DFT results

Q: What does RPA@r²SCAN give for Ca2CrO4 [I4/mmm, tetragonal] (spin-restricted) (remark: doubtful: it includes the strain energy of another functional's geometry)?
A: The energy relative to the ferromagnetic start is 323.9 meV per Cr atom.